{"formula": "Pt4Ge", "sg": "I4/mmm", "xc": "r²SCAN", "net moment [μB per formula unit]": 0.00}